First-principles data

r2SCAN meta-GGA predicts that tin-119 Mössbauer spectra of SnInAu2 [Pmmn] has a Sn isomer shift relative to CaSnO3 or SnO2 of 2.27 mm/s, a quadrupole splitting ΔEQ of Sn of -0.13 mm/s, a tin electric field gradient (Vzz) of 1.43 ×10²¹ V/m² and a Sn quadrupolar asymmetry parameter ηQ of 0.93.

r2SCAN+rVV10 predicts that tin-119 Mössbauer spectra of SnZnTlCl5 [C2/c] has a Sn isomer shift relative to CaSnO3 or SnO2 of 4.37 mm/s, a quadrupole splitting ΔEQ of Sn of 0.76 mm/s, a tin electric field gradient (Vzz) of -9.15 ×10²¹ V/m² and a Sn quadrupolar asymmetry parameter ηQ of 0.15.

r2SCAN meta-GGA predicts that tin-119 Mössbauer spectra of SnCu4La2Ge3 [P-4m2] has a Sn isomer shift relative to CaSnO3 or SnO2 of 1.92 mm/s, a quadrupole splitting ΔEQ of Sn of 1.73 mm/s, a tin electric field gradient (Vzz) of -20.8 ×10²¹ V/m² and a Sn quadrupolar asymmetry parameter ηQ of 0.00.

r2SCAN meta-GGA gives tin-119 Mössbauer spectra of SnLa3O6 [Cmc2_1] a Sn isomer shift relative to CaSnO3 or SnO2 of 1.83 mm/s, a quadrupole splitting ΔEQ of Sn of 0.74 mm/s, a tin electric field gradient (Vzz) of -7.78 ×10²¹ V/m² and a Sn quadrupolar asymmetry parameter ηQ of 0.95.

r2SCAN meta-GGA predicts that tin-119 Mössbauer spectra of SnNi7Sb2 [I4/mmm] has a Sn isomer shift relative to CaSnO3 or SnO2 of 1.31 mm/s, a quadrupole splitting ΔEQ of Sn of 0.23 mm/s, a tin electric field gradient (Vzz) of -2.81 ×10²¹ V/m² and a Sn quadrupolar asymmetry parameter ηQ of 0.00.

r2SCAN+rVV10 gives the 119Sn Mössbauer spectrum of Ca3PtSn3Bi2 [P-62m] a Sn isomer shift relative to CaSnO3 or SnO2 of 2.34 mm/s, a quadrupole splitting ΔEQ of Sn of 1.00 mm/s, a tin electric field gradient (Vzz) of -11.9 ×10²¹ V/m² and a Sn quadrupolar asymmetry parameter ηQ of 0.31.

r2SCAN meta-GGA gives tin-119 Mössbauer spectra of SnPt3La [I4mm] a Sn isomer shift relative to CaSnO3 or SnO2 of 1.61 mm/s, a quadrupole splitting ΔEQ of Sn of 0.99 mm/s, a tin electric field gradient (Vzz) of -11.9 ×10²¹ V/m² and a Sn quadrupolar asymmetry parameter ηQ of 0.00.

r2SCAN+rVV10 gives tin-119 Mössbauer spectra of SnGaBa2N [P2_1/m] a Sn isomer shift relative to CaSnO3 or SnO2 of 1.94 mm/s, a quadrupole splitting ΔEQ of Sn of -0.79 mm/s, a tin electric field gradient (Vzz) of 9.48 ×10²¹ V/m² and a Sn quadrupolar asymmetry parameter ηQ of 0.09.